Calculated properties

Cu2CoGa (P4/mmm)
functional: r2SCAN
L* value: 79
a* coordinate in CIELAB color space: -2
CIELAB yellow-blue coordinate b*: 0.00
CIELAB chroma C*: 2

Mn2RuZnN (P4/mmm)
functional: r2SCAN
L* value: 78
a* coordinate in CIELAB color space: 1
CIELAB yellow-blue coordinate b*: 8
CIELAB chroma C*: 8

Mg6Pt2Sn (Immm)
functional: r2SCAN
L* value: 89
a* coordinate in CIELAB color space: -1
CIELAB yellow-blue coordinate b*: 6
CIELAB chroma C*: 7

HoMg2Cu9 (P63/mmc)
functional: r2SCAN
L* value: 86
a* coordinate in CIELAB color space: 5
CIELAB yellow-blue coordinate b*: 7
CIELAB chroma C*: 8

HfZr8 (I4/mmm)
functional: r2SCAN
L* value: 79
a* coordinate in CIELAB color space: 2
CIELAB yellow-blue coordinate b*: 3
CIELAB chroma C*: 3

Ca2Ag4Zn5 (Fmmm)
functional: r2SCAN
L* value: 86
a* coordinate in CIELAB color space: -1
CIELAB yellow-blue coordinate b*: 3
CIELAB chroma C*: 3

Sc3TiPt12 (P4/mmm)
functional: r2SCAN
L* value: 82
a* coordinate in CIELAB color space: -2
CIELAB yellow-blue coordinate b*: -1
CIELAB chroma C*: 2

AgSn (Cmcm)
functional: r2SCAN
L* value: 89
a* coordinate in CIELAB color space: 0.00
CIELAB yellow-blue coordinate b*: 1
CIELAB chroma C*: 1